## VTaSi (space group P4/nmm, no. 129)
DFT (r2SCAN) results
DOS at EF with SOC: 0.50 per eV per atom
cohesive energy including spin-orbit coupling: 6.23 eV atom⁻¹

## InAu6Cu2 (space group C2/m, no. 12)
DFT (r2SCAN) results
DOS at EF with SOC: 0.26 per eV per atom

## SnAlSc4N (space group Cmcm, no. 63)
DFT (r2SCAN) results
DOS at EF with SOC: 0.08 per eV per atom

## PtPd3 (space group P-6m2, no. 187)
DFT (r2SCAN) results
DOS at EF with SOC: 1.54 per eV per atom

## IrRuCaGe2 (space group I-4m2, no. 119)
DFT (r2SCAN) results
DOS at EF with SOC: 0.49 per eV per atom

## Zn2Au5Pd5 (space group C2/m, no. 12)
DFT (r2SCAN) results
DOS at EF with SOC: 0.31 per eV per atom

## SnTi3H2 (space group Ama2, no. 40)
DFT (r2SCAN) results
DOS at EF with SOC: 0.58 per eV per atom

## AlAg3Te4 (space group I-42m, no. 121)
r²SCAN+rVV10 results
DOS at EF with SOC: 0.56 per eV per atom

## InHf4N2S (space group P-6m2)
DFT (r2SCAN) results
DOS at EF with SOC: 0.32 per eV per atom

## Ca5Sb4 (space group Cmce, no. 64)
r²SCAN+rVV10 results
DOS at EF with SOC: 0.06 per eV per atom

## Ir3Zr2Sc (space group P4/mmm, no. 123)
DFT (r2SCAN) results
DOS at EF with SOC: 0.62 per eV per atom
cohesive energy including spin-orbit coupling: 6.66 eV atom⁻¹

## Y8Ge5Sb (space group I-4, no. 82)
DFT (r2SCAN) results
DOS at EF with SOC: 0.57 per eV per atom

## BiAuPd2 (space group P4/mmm, no. 123)
DFT (r2SCAN) results
DOS at EF with SOC: 0.33 per eV per atom

## ordered Hf0.5Zr0.5Rh3 (space group P4/mmm, no. 123)
DFT (r2SCAN) results
DOS at EF with SOC: 0.77 per eV per atom
cohesive energy including spin-orbit coupling: 6.15 eV atom⁻¹

## IrPdTe3 (space group Cmc21, no. 36)
DFT (r2SCAN) results
DOS at EF with SOC: 0.65 per eV per atom

## CoHf4Ge (space group I422, no. 97)
DFT (r2SCAN) results
DOS at EF with SOC: 0.70 per eV per atom